Calculated properties

Task: estimate the r2SCAN result for Ti₃Pd₄Sb₄ (space group I4̄2m).
Answer: elastic constant (C11) 155 GPa, elastic constant (C12) 101 GPa, elastic constant (C13) 97.4 GPa, elastic constant (C33) 153 GPa, elastic constant (C44) 50.0 GPa and elastic constant (C66) 54.9 GPa

Q: What does r2SCAN+rVV10 give for ScSbS₃ (space group P2₁/m)?
A: The elastic constant (C44) is 9.1 GPa, the elastic constant (C55) is 12.4 GPa, the elastic constant (C66) is 35.8 GPa, the elastic constant (C15) is 1.1 GPa, the elastic constant (C25) is -0.5 GPa and the elastic constant (C35) is -0.5 GPa.

Task: estimate the r2SCAN result for TiRhPdAl (space group I-4m2).
Answer: elastic constant (C11) 243 GPa, elastic constant (C12) 171 GPa, elastic constant (C13) 164 GPa, elastic constant (C33) 264 GPa, elastic constant (C44) 87.6 GPa and elastic constant (C66) 140 GPa

Task: estimate the r2SCAN result for NpPS4 (space group I41/acd).
Answer: elastic constant (C11) 55.2 GPa, elastic constant (C12) 28.3 GPa, elastic constant (C13) 25.6 GPa, elastic constant (C33) 87.2 GPa, elastic constant (C44) 22.9 GPa and elastic constant (C66) 17.7 GPa

Q: What does r2SCAN give for Fe6CoAl (space group P4/mmm)?
A: The elastic constant (C11) is 330 GPa, the elastic constant (C12) is 50.4 GPa, the elastic constant (C13) is 142 GPa, the elastic constant (C33) is 238 GPa, the elastic constant (C44) is 131 GPa and the elastic constant (C66) is 51.9 GPa.

Task: estimate the r2SCAN result for Mg₄In₂Ga₃ (space group C2/m).
Answer: elastic constant (C44) 15.7 GPa, elastic constant (C55) 13.8 GPa, elastic constant (C66) 14.2 GPa, elastic constant (C15) -2.7 GPa, elastic constant (C25) 3.1 GPa and elastic constant (C35) 1.0 GPa

Q: What does r2SCAN give for L21 YPd₂In?
A: The elastic constant (C11) is 149 GPa, the elastic constant (C12) is 95.6 GPa and the elastic constant (C44) is 40.0 GPa.

Q: What does r2SCAN give for Pr3Sb5O12 (space group I-43m)?
A: The elastic constant (C11) is 122 GPa, the elastic constant (C12) is 31.3 GPa and the elastic constant (C44) is 38.3 GPa.

Task: estimate the r2SCAN result for DyAsSe (space group Pnma).
Answer: elastic constant (C44) 88.4 GPa, elastic constant (C55) 43.0 GPa and elastic constant (C66) 43.2 GPa

Q: What does r2SCAN give for Y₅Rh₆In (space group Immm)?
A: The elastic constant (C11) is 180 GPa, the elastic constant (C12) is 95.1 GPa, the elastic constant (C13) is 92.8 GPa, the elastic constant (C22) is 175 GPa, the elastic constant (C23) is 97.7 GPa and the elastic constant (C33) is 179 GPa.

Task: estimate the r2SCAN+rVV10 result for As₂Te₃O₁₁ (space group P1̄).
Answer: elastic constant (C11) 147 GPa, elastic constant (C12) 16.3 GPa, elastic constant (C13) 22.0 GPa, elastic constant (C22) 58.8 GPa, elastic constant (C23) 32.8 GPa and elastic constant (C33) 51.5 GPa

Q: What does r2SCAN give for ordered Sr₀.₅Ca₀.₅AlSiN₃ (space group P1)?
A: The elastic constant (C11) is 366 GPa, the elastic constant (C12) is 81.5 GPa, the elastic constant (C13) is 97.3 GPa, the elastic constant (C22) is 308 GPa, the elastic constant (C23) is 130 GPa and the elastic constant (C33) is 286 GPa.

Task: estimate the r2SCAN+U result for Sr2Mo2O5N (space group Pmmm).
Answer: elastic constant (C44) 79.3 GPa, elastic constant (C55) 85.6 GPa and elastic constant (C66) 85.0 GPa

Q: What does r2SCAN give for Pd₇P₃ (space group R3̄)?
A: The elastic constant (C11) is 216 GPa, the elastic constant (C12) is 157 GPa, the elastic constant (C13) is 127 GPa, the elastic constant (C33) is 215 GPa, the elastic constant (C44) is 24.1 GPa and the elastic constant (C14) is 8.3 GPa.

Q: What does r2SCAN give for SmPd₂Si (space group Pnma)?
A: The elastic constant (C44) is 38.9 GPa, the elastic constant (C55) is 59.7 GPa and the elastic constant (C66) is 41.5 GPa.

Q: What does r2SCAN+U give for Ca₂Mn₂Si₄O₁₁(OH)₄·2H₂O (space group C2)?
A: The elastic constant (C46) is 0.0 GPa.

Task: estimate the r2SCAN result for Pt₅Te₄ (space group P2₁/c).
Answer: elastic constant (C11) 185 GPa, elastic constant (C12) 114 GPa, elastic constant (C13) 84.5 GPa, elastic constant (C22) 146 GPa, elastic constant (C23) 104 GPa and elastic constant (C33) 182 GPa

Q: What does r2SCAN give for MgTiPd₆ (space group P4/mmm)?
A: The elastic constant (C11) is 208 GPa, the elastic constant (C12) is 145 GPa, the elastic constant (C13) is 140 GPa, the elastic constant (C33) is 205 GPa, the elastic constant (C44) is 91.4 GPa and the elastic constant (C66) is 95.5 GPa.

Q: What does r2SCAN give for Sc3Pd2Zn7 (space group R-3m)?
A: The elastic constant (C11) is 160 GPa, the elastic constant (C12) is 76.4 GPa, the elastic constant (C13) is 69.5 GPa, the elastic constant (C33) is 192 GPa, the elastic constant (C44) is 34.8 GPa and the elastic constant (C14) is -0.7 GPa.

Q: What does r2SCAN give for Ca₅Ga₆ (space group Cmmm)?
A: The elastic constant (C11) is 99.5 GPa, the elastic constant (C12) is 18.8 GPa, the elastic constant (C13) is 36.9 GPa, the elastic constant (C22) is 80.2 GPa, the elastic constant (C23) is 36.2 GPa and the elastic constant (C33) is 30.4 GPa.

Task: estimate the r2SCAN result for α-LiNH₂ (space group I4̄).
Answer: elastic constant (C16) 0.2 GPa

Q: What does r2SCAN give for CaZr5N6 (space group C2/m)?
A: The elastic constant (C44) is 178 GPa, the elastic constant (C55) is 176 GPa, the elastic constant (C66) is 163 GPa, the elastic constant (C15) is -21.9 GPa, the elastic constant (C25) is 24.3 GPa and the elastic constant (C35) is 1.5 GPa.

Q: What does r2SCAN give for Sc₂CoGaSe (space group P4/nmm)?
A: The elastic constant (C11) is 153 GPa, the elastic constant (C12) is 52.4 GPa, the elastic constant (C13) is 47.7 GPa, the elastic constant (C33) is 193 GPa, the elastic constant (C44) is 44.5 GPa and the elastic constant (C66) is 86.3 GPa.

Q: What does r2SCAN give for Ag₂MnGeS₄ (space group I4̄)?
A: The elastic constant (C11) is 76.0 GPa, the elastic constant (C12) is 55.5 GPa, the elastic constant (C13) is 54.4 GPa, the elastic constant (C33) is 72.7 GPa, the elastic constant (C44) is 19.2 GPa and the elastic constant (C66) is 25.2 GPa.

Task: estimate the r2SCAN result for SrAg₂Zn₄ (space group I4/mmm).
Answer: elastic constant (C11) 121 GPa, elastic constant (C12) 51.4 GPa, elastic constant (C13) 35.1 GPa, elastic constant (C33) 154 GPa, elastic constant (C44) 17.6 GPa and elastic constant (C66) 30.1 GPa

Task: estimate the r2SCAN result for Ba₃GaGe₃ (space group Imm2).
Answer: elastic constant (C44) 22.2 GPa, elastic constant (C55) 14.1 GPa and elastic constant (C66) 37.4 GPa

Q: What does r2SCAN give for BaSr₆ (space group P1̄)?
A: The elastic constant (C24) is 0.4 GPa, the elastic constant (C25) is -4.0 GPa, the elastic constant (C26) is -1.4 GPa, the elastic constant (C34) is -1.2 GPa, the elastic constant (C35) is 4.8 GPa and the elastic constant (C36) is 1.4 GPa.

Q: What does r2SCAN+U give for ZnMnF₄ (space group P2₁/c)?
A: The elastic constant (C11) is 134 GPa, the elastic constant (C12) is 92.2 GPa, the elastic constant (C13) is 83.1 GPa, the elastic constant (C22) is 124 GPa, the elastic constant (C23) is 90.0 GPa and the elastic constant (C33) is 162 GPa.

Task: estimate the r2SCAN result for RhGeO₄ (space group I4₁md).
Answer: elastic constant (C11) 516 GPa, elastic constant (C12) 47.0 GPa, elastic constant (C13) 167 GPa, elastic constant (C33) 559 GPa, elastic constant (C44) 136 GPa and elastic constant (C66) 42.8 GPa

Q: What does r2SCAN give for Hf (space group P63/mmc)?
A: The elastic constant (C11) is 192 GPa, the elastic constant (C12) is 89.5 GPa, the elastic constant (C13) is 57.1 GPa, the elastic constant (C33) is 203 GPa and the elastic constant (C44) is 51.3 GPa.

Q: What does r2SCAN give for Y₃Zr₂TaN₆ (space group C2/m)?
A: The elastic constant (C44) is 172 GPa, the elastic constant (C55) is 171 GPa, the elastic constant (C66) is 157 GPa, the elastic constant (C15) is -21.8 GPa, the elastic constant (C25) is 22.1 GPa and the elastic constant (C35) is 0.5 GPa.

Task: estimate the r2SCAN result for Ag₃SeF₂ (space group Immm).
Answer: elastic constant (C11) 84.9 GPa, elastic constant (C12) 50.6 GPa, elastic constant (C13) 70.7 GPa, elastic constant (C22) 117 GPa, elastic constant (C23) 53.7 GPa and elastic constant (C33) 84.8 GPa